M-fergusonite DyTaO<sub>4</sub> by r²SCAN => tantalum electric field gradient (V<sub>zz</sub>) -25.9 ×10²¹ V/m², quadrupole asymmetry parameter for tantalum 0.22, absolute value of the nuclear quadrupole coupling constant of tantalum 1987 MHz, position of the highest-frequency peak in the tantalum NQR spectrum 424 MHz